Simulation summary

When Ir3Co (space group I4/mmm) (uniaxial [001] strain of +2%) is calculated with PBEsol+DMFT, the electronic heat capacity coefficient γ is 15.508 mJ/(mol K²). When black dioptase (CuSiO3) (space group R-3) is calculated with r²SCAN, the isochoric heat capacity (50 K) is 11.5 J/(mol K), the isochoric heat capacity (100 K) is 32.0 J/(mol K), the isochoric heat capacity (200 K) is 62.5 J/(mol K), the isochoric heat capacity (298 K) is 82.0 J/(mol K), the isochoric heat capacity (600 K) is 109.0 J/(mol K) and the isochoric heat capacity (1000 K) is 118.5 J/(mol K).